Task: estimate the r2SCAN result for monoclinic MoInOCl4 in C2, monoclinic (remark: another spin order may be lower).
Answer: magnetic moment 1.00 μB/formula unit

Q: What does r2SCAN give for orthorhombic Li2Al2GeP4 in I222, orthorhombic?
A: The magnetic moment is 0.00 μB/formula unit.

Task: estimate the r2SCAN result for monoclinic Nd2ZrVO6 in P21/c, monoclinic (remark: 4f moments left out).
Answer: magnetic moment 0.00 μB/formula unit

Q: What does r2SCAN give for orthorhombic Cs3AgI2 in Cmcm, orthorhombic?
A: The magnetic moment is 0.00 μB/formula unit.